Q: What does r2SCAN give for Li2S2 (space group P42/mnm)?
A: The in-plane (ab) electron effective mass is 0.55 m0 and the me* along c is 0.73 m0.

Task: estimate the r2SCAN+rVV10 result for Ba3 P2 S8 (space group P21/c).
Answer: electron effective mass along a direction 12° from the reciprocal axis c* 0.52 m0, electron effective mass along [010] 0.65 m0 and electron effective mass me* at 12° from a 0.70 m0